Calculated properties

When electrons in K3Ta(O2)4 [I-42m] is calculated with r2SCAN+SOC, the peak τ-scaled power factor σS²/τ at 300 K is 11 ×10¹⁰ W/(m K² s), the peak τ-scaled power factor σS²/τ at 600 K is 21 ×10¹⁰ W/(m K² s) and the peak τ-scaled power factor σS²/τ at 900 K is 27 ×10¹⁰ W/(m K² s).
We ran DFT-r2SCAN on Ca₅Au₆Ga₄ [No. 8] and found that its product of resistivity and electron mean free path along the least favourable axis is 81.4 ×10⁻¹⁶ Ω m².
When MnNbPdSe₄ [No. 8] is calculated with DFT-r2SCAN, the bulk modulus B0 is 47 GPa.
We ran DFT-r2SCAN on W₂AuPd₃ [No. 25] (+0.8% [001] uniaxial strain) and found that its min. optical phonon freq. at Γ (imag. as negative) is 70.65 cm^-1.
We ran DFT-r2SCAN on YSc2N [R-3m] and found that its nearest-neighbour bond length d(Sc–N) is 2.25 angstrom and its minimum Y–Y interatomic distance is 3.29 angstrom.
We ran DFT-r2SCAN on Fe₅CoGaGe [No. 25] and found that its maximum local moment m_max is 2.78 μB, its saturation magnetization is 1.71 T, its magnitude of the spin polarisation of the Fermi-level density of states is 30 % and its energy change from FM to the most stable non-FM ordering is 65.9 meV per magnetic atom.
We ran DFT-r2SCAN on CrAsSe [No. 198] (at T = 600 K) and found that its median free path of the heat carriers is 57 nm, its median group velocity vg of the heat carriers is 2.8 km s⁻¹ and its κ-weighted median phonon relaxation time is 18 ps.
When C₁₂H₁₄CdCl₂N₂ [No. 14] is calculated with r2SCAN+rVV10, the dE_g/dP is -10.0 meV/GPa, the calculated ∂Eg/∂(ln V) is 0.13 eV, the calculated volume deformation potential of the minimum direct band gap is -0.56 eV and the bulk modulus is 13.2 GPa.
We ran DFT-r2SCAN on Au₄Ge [No. 65] and found that its product of resistivity and electron mean free path along the least favourable axis is 10.5 ×10⁻¹⁶ Ω m².
When Ca2YHfBi4 [P2/m] is calculated with r2SCAN+rVV10, the yttrium electric field gradient (Vzz) is -1.25 ×10²¹ V/m², the (Vxx − Vyy)/Vzz at the Y site is 0.70, the hafnium electric field gradient (Vzz) is -3.84 ×10²¹ V/m², the (Vxx − Vyy)/Vzz at the Hf site is 0.80, the absolute value of eQV_zz/h at the hafnium nucleus is 313 MHz and the highest nuclear quadrupole resonance frequency of hafnium is 62.5 MHz.
We ran DFT-HSE06 on Rb₂GeOSe₂ [No. 2] and found that its calculated Eg is 3.29 eV.
When C₁₈H₁₆Cl₂N₄O₂S₂ [No. 2] is calculated with r2SCAN+rVV10, the shear elastic modulus is 7.4 GPa, the tensile modulus is 18.8 GPa, the Poisson's coefficient ν is 0.27, the density ρ is 1.65 g/cm^3, the bulk modulus is 12.2 GPa and the universal elastic anisotropy (AU) is 3.5.